Calculated properties

SrZn3Al2 (space group Cmmm) was studied in DFT (r2SCAN), where its cell volume V (12 atoms) equals 227.3 Å³.
Within DFT (PBEsol), tetragonal Al5Ni2TaTi2 (space group P4/mbm) is found to have a unit cell volume (Z = 2) of 290.8 Å³.